crystal; symmetry; theory; result
trigonal GaBNP; P3m1; LDA; "conventional cell volume 46.25 Å³; number of atoms in the cell 4"
tetragonal Hf4ReCu3; I41/amd; PBE; unit cell volume (32 atoms) 553.0 Å³